rev-vdW-DF2 predicts that KMg₂PSb (P4/nmm) has a total spin moment per formula unit of 0.00 μB.
r²SCAN gives InNi₂Sn₃ (Fmm2) a magnetic moment of 0.00 μB/formula unit.
r²SCAN gives Be₅CuLi (P-6m2) a total spin moment per formula unit of 0.00 μB.
r²SCAN gives BiFTe (P3m1) a total magnetic moment of 0.00 μB per formula unit.
rev-vdW-DF2 predicts that Bi₄Pt₃Te₂ (P31m) has a total magnetic moment of 0.00 μB/formula unit.
r²SCAN predicts that Cd2B2O5 (P-1) has a net magnetic moment of 0.00 μB per formula unit.
r2SCAN+U predicts that CaCoF₆K₂ (P4/mmm) has a magnetic moment of 0.00 μB per formula unit.
r²SCAN predicts that Ir₂Se₂Te₄V (Cm) (remark: another spin order may be lower) has a net magnetic moment of 1.98 μB per formula unit.
r²SCAN predicts that Co₆Fe₁₆Y₇ (Fm-3m) has a magnetic moment of 46.05 μB per formula unit.
r²SCAN predicts that chalcopyrite magnesium silicon diphosphide (I-42d) has a total magnetic moment of 0.00 μB/formula unit.
r²SCAN predicts that B₄CHg₃NTi₅ (P3m1) has a magnetic moment of 0.00 μB/formula unit.
GGA-PBE gives Hf₂N₄TiV (P2/m) (remark: another spin order may be lower) a net moment of 0.97 μB/formula unit.
r2SCAN+D4 gives As₂Sb₂Se₃ (R-3m) a magnetic moment of 0.00 μB/formula unit.
GGA-PBE predicts that L21 AlNi₂Ta has a magnetic moment of 0.00 μB per formula unit.
r²SCAN predicts that TaMnNi5Rh (Pmmm) (remark: another spin order may be lower) has a total spin moment of 5.39 μB per formula unit.
HSE predicts that CaIr₂O₆ (P-31m) (remark: other calculations of this phase find no net moment) has a total magnetic moment of 4.00 μB per formula unit.
GGA-PBEsol gives CoO (Cmc21) a magnetic moment per formula unit of 0.00 μB.
r²SCAN predicts that O₂SnTh₂ (I4/mmm) has a total spin moment per formula unit of 0.00 μB.
HSE12s gives CoNiSnZn (F-43m) a magnetic moment of 1.83 μB/formula unit.
GGA-PBE gives FeNi₃ (I4/mmm) a net magnetic moment of 4.62 μB per formula unit.
HSE06+D3 predicts that diholmium trisulfide (Pnma) (remark: 4f moments left out) has a magnetic moment of 0.00 μB per formula unit.
HSE gives CrHf₂N (R-3m) (remark: another spin order may be lower) a magnetic moment of 4.33 μB/formula unit.
r2SCAN+U predicts that NiO₄SnZn (Imma) has a total spin moment of 0.00 μB per formula unit.
r²SCAN gives YMgIr (Pnma) a net magnetic moment of 0.00 μB/formula unit.